Computed values

* C5H8BrIN2OS (P-1, No. 2): r2SCAN+rVV10 bulk modulus B 13 GPa
* Ni-Pt-Bi compound NiPtBi3 (P2_1/m, No. 11): DFT (r2SCAN) bulk modulus B 71 GPa
* Ba2Be2ZrO6 (barium beryllium zirconium oxide) (C2/m, No. 12): DFT (r2SCAN) bulk modulus B 111 GPa
* Pr-Tl compound Pr2Tl (Pmmn, No. 59): DFT (r2SCAN) bulk modulus B 48 GPa
* rock-salt yttrium phosphide (Fm-3m, No. 225): DFT (r2SCAN) bulk modulus B 90 GPa
* InAlAsBi (Pmmn, No. 59): PET-OMAD-S (machine-learned potential) bulk modulus B 56 GPa
* Hf-Ru-Pt compound Hf8Ru3Pt (P4/mmm, No. 123): DFT (r2SCAN) bulk modulus B 157 GPa
* V-Pd-Ni compound V2PdNi3 (P4/mmm, No. 123): PET-OMat-S (machine-learned potential) bulk modulus B 188 GPa